DFT results

formula & space group & theory & result \\
\hline
Sr4YZn5 & P4/mmm & r²SCAN & Y 4d orbital occupancy per atom 2.7; Y 4d-band center vs. EF (occupied states) -1.58 eV; Zn 3d orbital occupancy per atom 10; Zn 3d-band center vs. EF (occupied states) -7.20 eV \\
In3Ir2Mg3 & P-62m & r²SCAN & Ir 5d orbital occupancy per atom 8.5; Ir 5d-band center vs. EF (occupied states) -2.27 eV; In 5s orbital occupancy per atom 1.3; In 5s-band center vs. EF (occupied states) -5.69 eV; In 5p orbital occupancy per atom 2.4; In 5p-band center vs. EF (occupied states) -3.48 eV \\
PtNi2Zr5 & I4/mcm & r²SCAN & Zr 4d orbital occupancy per atom 3.1; Zr 4d-band center vs. EF (occupied states) -1.91 eV; Ni 3d orbital occupancy per atom 8.8; Ni 3d-band center vs. EF (occupied states) -2.36 eV; Pt 5d orbital occupancy per atom 8.8; Pt 5d-band center vs. EF (occupied states) -4.31 eV \\
In9Pt2Ba & P6/mmm & r²SCAN & In 5p orbital occupancy per atom 2.0; In 5p-band center vs. EF (occupied states) -3.74 eV \\
NiTlIO6 & P312 & r²SCAN & Tl 6s orbital occupancy per atom 0.8; Tl 6s-band center vs. EF (occupied states) -6.45 eV; Tl 6p orbital occupancy per atom 0.7; Tl 6p-band center vs. EF (occupied states) -4.79 eV; Ni 3d orbital occupancy per atom 8.2; Ni 3d-band center vs. EF (occupied states) -1.55 eV \\
Y2Pd2Pb & P4/mbm & r²SCAN & Pb 6p orbital occupancy per atom 2.9; Pb 6p-band center vs. EF (occupied states) -2.54 eV \\
YCeH2I4 & P-6m2 & r2SCAN+rVV10 & I 5p orbital occupancy per atom 5.2; VBM-referenced center of mass of the occupied I 5p partial DOS -3.13 eV \\
InPt6Ba2Ge & C2/m & r²SCAN & Ba 5p orbital occupancy per atom 6.0; Ba 5p-band center vs. EF (occupied states) -13.25 eV; Pt 5d orbital occupancy per atom 9.2; Pt 5d-band center vs. EF (occupied states) -2.93 eV; In 5s orbital occupancy per atom 1.3; In 5s-band center vs. EF (occupied states) -6.30 eV \\